Computed values

| compound | space group | system | method | remark | result | experimental value |
|---|---|---|---|---|---|---|
| Ca₅In₂Sb₆ | No. 55 | - | r²SCAN+rVV10 | - | D_calc 4.91 g/cm³; energy above the convex hull of competing phases -22 meV per atom; E_coh 3.48 eV per atom | density 4.9 g/cm³ (theoretical density from unit cell) |
| Ba₂ZnTeO₆ | No. 225 | - | r²SCAN | - | D_calc 6.92 g/cm³; energy above the convex hull of competing phases -42 meV per atom; E_coh 4.69 eV per atom | - |
| Ag₃InTiSe₄ | No. 215 | - | r²SCAN+rVV10 | elastically unstable | D_calc 5.35 g/cm³ | - |
| Pd4Au6Po4Te7 | C2/m | no spin | r²SCAN+rVV10 | - | D_calc 10.95 g/cm³; E_coh 3.33 eV per atom; density of states at the Fermi energy 0.497 per eV per atom | - |
| Ta₀.₆₂B₀.₂₆N₀.₀₆Nb₀.₀₆ glass | - | - | r²SCAN | a learned potential made the glass | material density 14.0 g/cm³ | - |
| Sc₅Hf₂B₁₃ | No. 6 | - | r²SCAN | - | D_calc 5.68 g/cm³; energy above the convex hull of competing phases 118 meV per atom; E_coh 6.49 eV per atom; density of states at the Fermi energy 0.34 per eV per atom | - |
| Al₁₅C₈SbS₈ | No. 1 | spin polarisation off | r²SCANh | - | D_calc 2.93 g/cm³ | - |
| MnFe6Ge2 | P-3m1 | - | r²SCAN | - | D_calc 8.18 g/cm³; energy above the convex hull of competing phases 71 meV per atom; E_coh 4.35 eV per atom; density of states at the Fermi energy 0.32 per eV per atom | - |
| TiMoPbC | No. 186 | - | r²SCAN | - | D_calc 9.686 g/cm³; mean nearest-neighbour distance 2.351 Å; unit-cell parameter a 3.259 Å; unit cell dimension c 13.54 Å; mean distance d_avg of the 12 nearest atoms from the Pb site 3.143 Å | - |
| silicon aluminum oxynitride glass (Al/(Si+Al) = 0.2, N/(N+O) = 0.24) | - | - | a learned potential | - | mass density ρ_m 2.577 g/cm³; atomic density 77.220 atoms/nm³; average cation coordination 4.023 | - |
| chalcopyrite ZnSnP₂ | - | - | r²SCAN | - | D_calc 4.52 g/cm³; energy above the convex hull of competing phases -26 meV per atom; E_coh 3.14 eV per atom | density 4.52 g/cm³ (chalcopyrite, 298 K, X-ray) |
| CsRh5IrAl4Te2 | Pmmm | - | r²SCAN | - | D_calc 8.10 g/cm³; energy above the convex hull of competing phases 24 meV per atom; E_coh 5.07 eV per atom; density of states at the Fermi energy 0.33 per eV per atom | - |
| Na₄MoSe₅ | No. 2 | - | r²SCAN | - | D_calc 3.32 g/cm³; energy above the convex hull of competing phases 114 meV per atom; E_coh 3.15 eV per atom; density of states at the Fermi energy 0.19 per eV per atom | - |
| amorphous Zr74Hf20Si6 oxide | - | - | r²SCAN+rVV10 | a learned potential made the glass | material density 6.13 g/cm³ | - |
| CaTm₅MgS₈ | No. 36 | - | r²SCAN | - | D_calc 6.16 g/cm³; energy above the convex hull of competing phases 42 meV per atom; density of states at the Fermi energy 0.24 per eV per atom | - |
| Cu₅In | No. 155 | - | r²SCAN | - | D_calc 9.182 g/cm³; mean nearest-neighbour distance 2.594 Å; unit-cell parameter a 4.571 Å; unit cell dimension c 12.97 Å; mean distance d_avg of the 12 nearest atoms from the Cu site 2.641 Å | - |
| Ge₀.₃₅Te₀.₃₄S₀.₃₁ glass | - | - | r²SCAN+rVV10 | a learned potential made the glass | material density 4.32 g/cm³ | - |
| Ti₂AlB₂ | No. 65 | - | r²SCAN | - | D_calc 4.23 g/cm³; energy above the convex hull of competing phases 24 meV per atom; E_coh 5.89 eV per atom; density of states at the Fermi energy 0.33 per eV per atom | - |
| Ce₃Pt₄ | No. 148 | - | r²SCAN | - | D_calc 12.83 g/cm³; energy above the convex hull of competing phases 4 meV per atom; E_coh 6.13 eV per atom; density of states at the Fermi energy 1.30 per eV per atom | - |
| Th2Tc2Ga | Immm | - | r²SCAN | - | D_calc 10.99 g/cm³; energy above the convex hull of competing phases 91 meV per atom; E_coh 5.69 eV per atom; density of states at the Fermi energy 0.91 per eV per atom | - |
| MnZn₈ | No. 139 | - | r²SCAN | - | D_calc 7.58 g/cm³ | - |
| YZrLi2 | Fm-3m | - | r²SCAN | - | D_calc 3.605 g/cm³; mean nearest-neighbour distance 3.073 Å; unit-cell parameter a 7.097 Å; mean distance d_avg of the 8 nearest atoms from the Li site 3.073 Å | - |
| Ag₂GaBS₄ | No. 82 | - | r²SCAN+rVV10 | - | D_calc 4.76 g/cm³; energy above the convex hull of competing phases 10 meV per atom; E_coh 3.98 eV per atom | - |
| CuS2TaO7 | Cmcm | - | r²SCAN+D3(BJ) | - | D_calc 4.943 g/cm³; mean nearest-neighbour distance 1.670 Å; b 7.209 Å; unit cell dimension c 7.090 Å; mean distance d_avg of the 4 nearest atoms from the Cu site 2.233 Å | - |